{"formula": "ZnSnAsP", "sg": "Cc", "xc": "r²SCAN+rVV10", "unit cell volume [Å³]": 377.8, "number of atoms in the cell": 16}
{"formula": "Li₂Ni₃Si", "sg": "R3̄m", "xc": "r²SCAN", "unit cell volume (hexagonal axes, Z = 3) [Å³]": 217.8}
{"formula": "AgBe2AlS4", "sg": "R3m", "xc": "GGA-PBEsol", "conventional cell volume (hexagonal axes) [Å³]": 383.8, "number of formula units Z": 3}
{"formula": "GaInO₃", "sg": "R3m", "xc": "rev-vdW-DF2", "volume of the unit cell (hexagonal axes) [Å³]": 188.9, "number of formula units Z": 3, "volume per atom [Å³]": 12.59}